DFT results

* MgErIr4 in F-43m, no. 216: PBEsol density 15.85 g/cm³, mean distance to the nearest neighbour 2.758 Å, lattice constant a 7.384 Å, mean distance from the Er site to its 16 nearest neighbours 3.096 Å
* NbAt4 in C2/m: r2SCAN+rVV10 density 7.98 g/cm³, formation energy with spin-orbit coupling -0.217 eV/atom, states at Fermi level with spin-orbit coupling 0.56 per eV per atom
* AlGaF6 in R-3: r2SCAN density 3.941 g/cm³, mean distance to the nearest neighbour 1.816 Å, lattice constant a 4.903 Å, lattice constant c 12.79 Å, mean distance from the Al site to its 6 nearest neighbours 1.806 Å
* Na3Ge3TaSi2O14 in P1, no. 1: r2SCAN density 4.37 g/cm³, energy above competing phases 39 meV/atom, cohesive energy 5.51 eV/atom